{"formula": "VNiAs", "sg": "Pnma", "xc": "r²SCAN", "ΔHf [eV atom⁻¹]": -0.50}
{"formula": "Mg4AgZn", "sg": "I422", "xc": "r²SCAN", "ΔHf [eV atom⁻¹]": -0.11}